Simulation summary

Crystal	Space group	Theory	Result
HgMgGe2P4	I-4	hybrid DFT (HSE06)	unit cell volume 353.8 Å³; number of formula units Z 2
CoRu	P63/mmc	DFT-PBEsol	cell volume V (Z = 2) 47.83 Å³